Simulation summary

| compound | symmetry | method | remark | result |
|---|---|---|---|---|
| FeGaRh2 | #225 | DFT (r2SCAN) | - | volume of the unit cell 214.7 Å³; number of formula units Z 4; volume per atom 13.42 Å³ |
| Ti2NbIn | P4/mmm | PET-OMat-S (machine-learned potential) | - | volume of the unit cell 74.37 Å³; number of atoms in the cell 4 |
| CdKO2Rb | #107 | DFT (r2SCAN) | - | volume of the unit cell 229.9 Å³; number of atoms in the cell 10; volume per atom 22.99 Å³ |
| Pt3Si | Pm-3m | DFT (PBE) | - | volume of the unit cell 59.80 Å³; number of formula units Z 1 |
| Pt3Te22 | #8 | r²SCAN+rVV10 | - | volume of the unit cell (50 atoms) 1507 Å³ |
| Al5Rh3 | #99 | r²SCAN+SOC | - | volume of the unit cell 117.2 Å³; number of atoms in the cell 8 |
| AlTi3Zr2 | #166 | r²SCAN+SOC | - | volume of the unit cell (hexagonal axes) 343.9 Å³; number of formula units Z 3 |
| RhIn2 | P4/mmm | DFT (PBEsol) | - | volume of the unit cell (Z = 1) 62.24 Å³ |
| H2TaVS6 | R3 | PBE+D3(BJ) | - | volume of the unit cell (hexagonal axes, 30 atoms) 454.0 Å³ |
| AgZn2InO4 | I-42m | SevenNet-0 (machine-learned potential) | - | volume of the unit cell 231.3 Å³; number of formula units Z 2; volume per atom 14.45 Å³ |
| CoO2Pd delafossite | - | DFT (PBEsol) | - | volume of the unit cell (hexagonal axes) 121.0 Å³; number of atoms in the cell 12 |
| TiMoSi4 | F222 | DFT (PBE) | - | volume of the unit cell (24 atoms) 332.7 Å³; volume per atom 13.86 Å³ |
| KLuO6Zr2 | #25 | MACE-MPA-0 (machine-learned potential) | - | volume of the unit cell 150.7 Å³; number of atoms in the cell 10; volume per atom 15.07 Å³ |
| Cd3MgO4 | #156 | SevenNet-0 (machine-learned potential) | - | volume of the unit cell 126.6 Å³; number of formula units Z 1; volume per atom 15.82 Å³ |
| CuNiZr4 | #97 | DFT (r2SCAN) | - | volume of the unit cell 223.7 Å³; number of formula units Z 2 |
| Al9P9PbS36Te2 | #1 | r²SCAN+rVV10 | - | volume of the unit cell 1434 Å³; number of atoms in the cell 57; volume per atom 25.16 Å³ |
| AlBi2In | #115 | r²SCAN+rVV10 | - | volume of the unit cell 138.9 Å³; number of atoms in the cell 4 |
| As2K3S8Sm | #15 | AM05 | - | volume of the unit cell 1620 Å³; number of formula units Z 4 |
| Ni2ScZr2 | #148 | DFT (r2SCAN) | - | volume of the unit cell (hexagonal axes) 808.6 Å³; number of atoms in the cell 45; volume per atom 17.97 Å³ |
| F6HfNi | #225 | hybrid DFT (HSE06) | - | volume of the unit cell 513.6 Å³; number of atoms in the cell 32 |
| Cu3Ni3Sn2 | #6 | DFT (PBE) | - | volume of the unit cell (8 atoms) 109.5 Å³; volume per atom 13.68 Å³ |
| AlFeGaOs2Si3 | #2 | DFT (r2SCAN) | - | volume of the unit cell (48 atoms) 651.4 Å³ |
| SrPd4Sn2 | I4/mcm | DFT (r2SCAN) | - | volume of the unit cell (28 atoms) 565.9 Å³ |
| BiO4Pd3 | #225 | DFT (PBE) | - | volume of the unit cell 934.4 Å³; number of formula units Z 8 |
| B3KSi | #166 | r²SCAN+rVV10 | - | volume of the unit cell (hexagonal axes, Z = 6) 384.3 Å³; volume per atom 12.81 Å³ |
| PbClI | P4/nmm | rev-vdW-DF2 | - | volume of the unit cell 183.1 Å³; number of formula units Z 2 |
| C3Hf4Si | #194 | DFT (PBEsol) | - | volume of the unit cell (Z = 2) 221.3 Å³ |
| Ge3La5 | #193 | PBE+D3(BJ) | - | volume of the unit cell (16 atoms) 480.8 Å³ |
| hcp Al | P63/mmc | DFT (LDA) | doubtful: the k-mesh, or the interpolation on it, may be too coarse | volume of the unit cell 31.76 Å³; number of atoms in the cell 2; volume per atom 15.88 Å³ |
| Cu4MgY | #216 | DFT (PBE) | - | volume of the unit cell (24 atoms) 379.2 Å³ |
| CuSbSe2 | R3m | r²SCAN+rVV10 | - | volume of the unit cell (hexagonal axes) 279.7 Å³; number of formula units Z 3 |
| Co3Cs4I12 | #14 | r²SCAN+rVV10 | - | volume of the unit cell (Z = 2) 1439 Å³ |